formula, symmetry, case, functional, remark, formation energy [eV per atom]
Ni0.25Pd0.75Te2, P-3m1, random-alloy phase, r2SCAN+rVV10, -, -0.32
tetragonal ordered LiHg0.2Cd0.8, P4/mmm, -, DFT (r2SCAN), -, -0.27
Pd2Au3Sn2, C2/m, -, DFT (r2SCAN), -, -0.22
monoclinic U3TaC4, P2/c, -, DFT (r2SCAN), -, -0.41
trigonal Nb2MoReSe8, P3m1, -, MS0, doubtful: it includes the strain energy of another functional's geometry, -0.58
orthorhombic Y4Al3Si, Imm2, -, DFT (r2SCAN), -, -0.60
cubic Cs8BeZr6Br20, Fm-3m, -, r2SCAN+rVV10, -, -1.77
orthorhombic Cs2SrTe2, Ibam, -, PET-OMAD-S+D3(BJ) (machine-learned potential), -, -1.22
triclinic Fe6OF11, P1, -, r2SCAN+U, -, -2.44
tetragonal Bi2CoO6, P42/mnm, -, r2SCAN+U, -, -1.09
trigonal ordered Mg0.5Hg0.5Se0.5Te0.5, P3m1, -, DFT (r2SCAN), -, -0.71
monoclinic C16H13ClO2, P21, -, r2SCAN+rVV10, -, -0.11
HfOsCoGa, F-43m, -, PET-OMat-S (machine-learned potential), -, -0.40
trigonal Y2C (diyttrium carbide), P-3m1, -, r2SCAN+rVV10, -, -0.41
rhombohedral Sr14Sn3As12, R3, -, r2SCAN+rVV10, -, -1.24
triclinic BaSn7P10, P1, -, DFT (PBEsol), -, -0.10
monoclinic Li2BiPuS4, P2/m, -, DFT (r2SCAN), -, -1.38
triclinic Ge2O3F2, P-1, -, DFT (r2SCAN), -, -1.98
Bi2MgO6, P42/mnm, -, DFT (r2SCAN), -, -1.39
trigonal NiCrCl6, P-31m, -, r2SCAN+U+rVV10, -, -0.98
trigonal TaNb2TiCo8, P3m1, -, DFT (PBEsol), -, -0.25
Sc4RuRh, P4/mmm, -, DFT (r2SCAN), -, -0.57
orthorhombic GdFeC2, Amm2, -, DFT (r2SCAN), -, -0.24
monoclinic Rb7Fe2O8, P21/c, -, r2SCAN+U, -, -1.51